{"formula": "MgCuPd2", "sg": "P4/mmm", "xc": "rVV10", "mean Fermi velocity [10⁵ m/s]": 7.503}
{"formula": "Cu3Au-type PdCu3", "xc": "r²SCAN+rVV10", "remark": "doubtful", "mean Fermi velocity [10⁵ m/s]": 6.701}
{"formula": "TiZrZn2", "sg": "Fm-3m", "xc": "SOGGA", "remark": "doubtful", "mean Fermi velocity [10⁵ m/s]": 2.849}
{"formula": "Cu2In", "sg": "R3m", "case": "keeping the Ag2In lattice", "xc": "DFT (r2SCAN)", "remark": "doubtful", "mean Fermi velocity [10⁵ m/s]": 9.337}
{"formula": "CaPtAs", "sg": "P-6m2", "xc": "BLYP", "remark": "doubtful", "mean Fermi velocity [10⁵ m/s]": 5.950}
{"formula": "diplatinum silicide", "sg": "Immm", "case": "keeping the Cu2Si lattice", "xc": "DFT (r2SCAN)", "remark": "doubtful", "mean Fermi velocity [10⁵ m/s]": 6.108}
{"formula": "yttrium dialuminide", "sg": "P6/mmm", "xc": "r²SCAN-L", "mean Fermi velocity [10⁵ m/s]": 6.174}
{"formula": "L12 AuCu3", "sg": "Pm-3m", "xc": "hybrid DFT (HSE06)", "remark": "doubtful", "mean Fermi velocity [10⁵ m/s]": 11.62}
{"formula": "titanium nitride", "sg": "P63/mmc", "case": "P = 1.5 GPa", "xc": "WC", "remark": "doubtful", "mean Fermi velocity [10⁵ m/s]": 3.515}